Calculated properties

| Crystal | Symmetry | System | Theory | Remark | Result |
|---|---|---|---|---|---|
| barium indium oxide (BaIn2O4) | P21/m | vacant Ba site | r²SCAN with HSE06 band edges | - | emission linewidth at 300 K for electron capture by the -1 charge state 0.58 eV |
| RbTi2Br9 | P2/c | Tb on Rb's site | r²SCAN+rVV10 with HSE06 band edges | further charges may be stable | emission linewidth at 300 K for electron capture by the +2 charge state 0.31 eV |
| 4H-SiC | - | Sr substituting for C, site 2a at 0 0 0.19 | HSE06 hybrid DFT | further charges may be stable | emission linewidth at 300 K for electron capture by the +3 charge state 0.34 eV |
| I-Cu2WS4 | I-42m | H in an interstitial position | r²SCAN+rVV10 with HSE06 band edges | - | spectral width of the emission at T = 300 K (h⁺ capture, initial q = 0) 0.26 eV |
| scheelite-type CaMoO4 | - | La substituting for Ca | r²SCAN with HSE06 band edges | further charges may be stable | spectral width of the emission at T = 300 K (h⁺ capture, initial q = 0) 0.68 eV |
| zinc blende AlP | F-43m | Co substituting for Al | HSE06 hybrid DFT | - | emission linewidth at 300 K for electron capture by the 0 charge state 0.25 eV |
| Ba3Ca2Si2N6 | C2/c | vacant N site, site 8f at 0.06 0.45 0.37 | r²SCAN with HSE06 band edges | - | emission linewidth at 300 K for electron capture by the +2 charge state 0.51 eV |
| lithium cadmium tin sulfide (Li2CdSnS4) | Pmn21 | vacant Li site | r²SCAN with HSE06 band edges | further charges may be stable | emission linewidth at 300 K for electron capture by the 0 charge state 0.44 eV |
| YOF | P21/c | Hf substituting for Y | r²SCAN with HSE06 band edges | - | spectral width of the emission at T = 300 K (h⁺ capture, initial q = 0) 0.77 eV |
| 4H-AlN | - | native N interstitial | r²SCAN with HSE06 band edges | further charges may be stable | spectral width of the emission at T = 300 K (h⁺ capture, initial q = -1) 0.71 eV |
| Sr8PtSi2O14 | C2 | O vacancy, site 4c at 0.04 0.5 0.76 | r²SCAN with HSE06 band edges | further charges may be stable | emission linewidth at 300 K for electron capture by the +1 charge state 0.60 eV |
| spinel Y2MgS4 | Fd-3m | native Y interstitial | r²SCAN with HSE06 band edges | further charges may be stable | spectral width of the emission at T = 300 K (h⁺ capture, initial q = +2) 0.31 eV |